Computed values

crystal  symmetry  method  V/N [Å^3/atom]
Ag3Ru(NH3)6(CN)6·2H2O  No. 2  r²SCAN+rVV10  10.2
lutetium gadolinium oxide LuGdO4  No. 8  PBEsol  12.6